At the PET-MAD-S 1.6 (machine-learned potential) level, HfTaNb4N6 (space group P-6m2) shows a unit cell volume (Z = 1) of 129.6 Å³.